Ba6Mg7F26 (Immm) by DFT (r2SCAN) -> average Ba Bader charge 1.74 e, average Mg Bader charge 1.79 e, average F Bader charge -0.88 e
monoclinic Rb<sub>2</sub>ThCl<sub>2</sub>I<sub>4</sub> (No. 12), neutral Cl vacancy, 36-atom cell by r2SCAN+rVV10 -> total spin magnetic moment of the cell 1 μB, maximum local spin moment 0.403 μB
monoclinic copper magnesium fluoride Cu<sub>2</sub>MgF<sub>8</sub> (No. 14) by DFT (r2SCAN) -> splitting of the top two valence bands 0.00 eV
hexagonal strontium nickel copper silicide SrNiCuSi (No. 187) by DFT (r2SCAN) -> strontium 4d density of states at the Fermi energy per eV per strontium atom 0.37, nickel 3d density of states at the Fermi energy per eV per nickel atom 0.58, copper 3d density of states at the Fermi energy per eV per copper atom 0.11, silicon 3p density of states at the Fermi energy per eV per silicon atom 0.48
Y5CuPb3 (P63/mcm) by DFT (r2SCAN) -> R at λ = 450 nm 50 %, R at λ = 550 nm 49 %, R at λ = 633 nm 49 %, R at λ = 650 nm 50 %
monoclinic indium chromium oxide In<sub>3</sub>CrO<sub>6</sub> (No. 14) by r2SCAN+U shifted to the HSE06 gap -> computed offset of the absorption onset above the band gap 1.14 eV, direct-transition absorption onset at α = 10 × 10⁴ cm⁻¹ 4.27 eV, direct-transition absorption coefficient α(589 nm) 0.00 per μm, maximum theoretical PV efficiency for a 0.5-micrometer-thick absorber (direct absorption only) 2.0 %
amorphous La44Ta31Al25 oxide by r2SCAN+rVV10 (remark: a learned potential made the glass) -> density d 6.43 g cm⁻³
monoclinic barium indium antimonide Ba<sub>3</sub>In<sub>2</sub>Sb<sub>4</sub> (No. 15) by r2SCAN+rVV10 -> ΔE<sub>f</sub> -0.93 eV per atom
hexagonal tungsten telluride WTe<sub>2</sub> (No. 194) by r2SCAN+rVV10 -> volume 26.4 Å³/atom
triclinic Pr<sub>2</sub>SiO<sub>4</sub>(CN<sub>2</sub>) (No. 2) by DFT (r2SCAN) -> m*<sub>DOS</sub> (electrons) 2.3 m0, conduction band effective density of states N<sub>c</sub> at 300 K 8.7e+19 cm⁻³, energy offset of the second conduction band from the first 0.32 eV, valence-band hole effective mass 1.6 m0, density of states effective mass of holes 3.0 m0, valence-band effective DOS at 300 K 1.3e+20 cm⁻³
rhombohedral radium manganese fluoride RaMnF<sub>6</sub> (No. 166) by r2SCAN+U -> m*<sub>DOS</sub> (electrons) 7.6 m0, conduction band effective density of states N<sub>c</sub> at 300 K 5.2e+20 cm⁻³, energy of the next same-spin conduction band above the lowest conduction band 0.00 eV, ΔE from CBM to opposite-spin CBM 0.70 eV, valence-band hole effective mass 5.2 m0, density of states effective mass of holes 6.8 m0
NiCu5 (C2/m) by DFT (r2SCAN) -> real part of the dielectric constant at a wavelength of 633 nm -12, imaginary dielectric function ε<sub>2</sub>(633 nm) 16
Cs4NiO4 (C2/m) by hybrid DFT (HSE06) -> net magnetization 0.22 Bohr magnetons per atom
monoclinic KHS<sub>2</sub>O<sub>7</sub> (No. 14) by DFT (r2SCAN) -> stiffness matrix element C<sub>46</sub> 0.8 GPa
monoclinic Ba-In-Sn compound Ba<sub>2</sub>InSn(001) (No. 11), terminated by Ba over Sn, from the bulk band edges by hybrid DFT (HSE06) -> VBM depth below vacuum 1.85 eV
LaMnGa4 (Cmcm) by DFT (r2SCAN) -> average La Bader charge 1.38 e, average Mn Bader charge 0.21 e, average Ga Bader charge -0.40 e
monoclinic platinum germanide Pt<sub>5</sub>Ge (No. 12), N interstitial defect by DFT (r2SCAN) -> binding energy of a single interstitial N atom -2.10 eV, volume change on inserting one N atom 11.0 Å³, change in total magnetization of the cell upon insertion of one N atom 0.00 μB
hexagonal Hf-Au-Ga compound HfAuGa (No. 187) by DFT (r2SCAN) -> ω<sub>p</sub> 2.4 eV, v<sub>F</sub>,rms 0.34 ×10⁶ m/s, logarithmic average phonon frequency ω<sub>log</sub> 11 meV, α²F(ω)/ω-weighted RMS phonon energy 13 meV, product λ⟨ω²⟩ of electron-phonon coupling strength and mean-square phonon energy 56 meV², phonon energy at 50% of the integrated e-ph coupling strength λ 11 meV
monoclinic lutetium bismuth oxide LuBiO<sub>4</sub> (No. 15) by SevenNet-l3i5 (machine-learned potential) -> frequency of the lowest Γ-point optical mode (negative values denote imaginary frequencies) 79.98 cm-1
orthorhombic V<sub>5</sub>P<sub>2</sub>N (No. 55) by DFT (r2SCAN) -> stiffness matrix element C<sub>11</sub> 321 GPa, stiffness matrix element C<sub>12</sub> 161 GPa, stiffness matrix element C<sub>13</sub> 171 GPa, stiffness matrix element C<sub>22</sub> 437 GPa, stiffness matrix element C<sub>23</sub> 164 GPa, stiffness matrix element C<sub>33</sub> 377 GPa
hexagonal Tl2Au3Pr (P63/mmc, no. 194) by DFT (PBEsol) -> volume 22.4 Å³/atom
LiCa7Ge3H3 (Pnma) by DFT (r2SCAN) -> energy above hull (E<sub>hull</sub>) 0.0 meV/atom, E<sub>coh</sub> 3.17 eV per atom, ρ<sub>calc</sub> 2.87 g cm⁻³
trigonal barium lanthanum hafnium oxide Ba<sub>3</sub>LaHf<sub>2</sub>O<sub>9</sub> (No. 164) by hybrid DFT (HSE06) -> magnitude of the largest O magnetic moment within atomic spheres 0.14 μB
trigonal calcium silver sulfide CaAg<sub>2</sub>S<sub>2</sub> (No. 164) by r2SCAN with spin–orbit coupling -> equilibrium electron-hole pair density of the undoped crystal at 900 K 3.2e+16 cm⁻³
trigonal Nb-Ni-Zn compound Nb<sub>2</sub>Ni<sub>4</sub>Zn<sub>3</sub> (No. 164) by DFT (r2SCAN) -> real part of the dielectric constant at a wavelength of 633 nm 7.6, imaginary dielectric function ε<sub>2</sub>(633 nm) 26
orthorhombic Ru-Cu-Co compound Ru<sub>2</sub>Cu<sub>2</sub>Co (No. 71) by DFT (PBEsol) -> net magnetization 0.16 Bohr magnetons per atom
A-La<sub>2</sub>O<sub>3</sub>, N atom occupying an O lattice site complexed with an Al atom occupying a La lattice site by hybrid DFT (HSE06) -> E<sub>bind</sub> for E<sub>F</sub> = E<sub>v</sub> + E<sub>g</sub>/2 (energy cost of separating the pair) 0.19 eV, E<sub>bind</sub> for n-type limit, E<sub>F</sub> = E<sub>c</sub> (energy cost of separating the pair) -0.28 eV, E<sub>bind</sub> for neutral pair from neutral constituents (energy cost of separating the pair) 0.06 eV
orthorhombic Mn-Pd-Al compound MnPd<sub>6</sub>Al<sub>5</sub> (No. 65) by DFT (r2SCAN) -> Mn-site V<sub>zz</sub> 0.23 ×10²¹ V/m², EFG asymmetry parameter η at the Mn site 0.24, Mn quadrupolar coupling constant C<sub>Q</sub> (absolute value) 1.85 MHz, highest NQR transition frequency for Mn 0.547 MHz
monoclinic Au-In-Sn compound AuIn<sub>3</sub>Sn (No. 12) by DFT (r2SCAN) -> R at λ = 450 nm 79 %, R at λ = 550 nm 79 %, R at λ = 633 nm 80 %, R at λ = 650 nm 80 %
Y2CoPtO6 (P21/c) by r2SCAN+U -> NN Pt–O separation 2.02 Å, NN Co–O separation 2.05 Å, NN Y–O separation 2.24 Å
tetragonal LaPtGe<sub>2</sub>Si (No. 107) by hybrid DFT (HSE06) -> frequency of the lowest Γ-point optical mode (negative values denote imaginary frequencies) 90.57 cm-1
orthorhombic scandium manganese germanide ScMn<sub>6</sub>Ge<sub>6</sub> (No. 71) by DFT (r2SCAN) -> magnetization 0.81 T, Fermi-level spin polarization -15 %